Compound  Space group  Functional  Result
Hf2Zr3Zn3  Immm  r²SCAN  elastic stiffness C11 151 GPa; elastic stiffness C12 93.2 GPa; elastic stiffness C13 88.2 GPa; elastic stiffness C22 165 GPa; elastic stiffness C23 55.1 GPa; elastic stiffness C33 198 GPa
Mn(IO3)2  P21  r²SCAN  elastic stiffness C46 0.2 GPa
RhPt2Sn4  C2/m  r²SCAN  elastic stiffness C44 36.9 GPa; elastic stiffness C55 47.8 GPa; elastic stiffness C66 57.8 GPa; elastic stiffness C15 -18.0 GPa; elastic stiffness C25 15.1 GPa; elastic stiffness C35 11.8 GPa
NiGa2S4  C2  r²SCAN  elastic stiffness C46 -12.0 GPa
KCu2H3P2O8F2  C2/m  r²SCAN  elastic stiffness C44 22.9 GPa; elastic stiffness C55 29.4 GPa; elastic stiffness C66 24.9 GPa; elastic stiffness C15 19.2 GPa; elastic stiffness C25 -0.9 GPa; elastic stiffness C35 4.0 GPa
BaIrAl9  P63/mmc  r²SCAN  elastic stiffness C11 102 GPa; elastic stiffness C12 53.9 GPa; elastic stiffness C13 61.8 GPa; elastic stiffness C33 186 GPa; elastic stiffness C44 59.7 GPa
CaMgSb2  Pnma  r2SCAN+rVV10  elastic stiffness C44 36.0 GPa; elastic stiffness C55 24.0 GPa; elastic stiffness C66 24.1 GPa
CoMnO4  Pmc21  r2SCAN+U+rVV10 and HSE06  elastic stiffness C44 11.9 GPa; elastic stiffness C55 13.3 GPa; elastic stiffness C66 118 GPa